DFT results

[DFT-r2SCAN] cubic Ru3OsSi4 (Im-3m): volume of the unit cell = 199.0 Å³, number of atoms in the cell = 16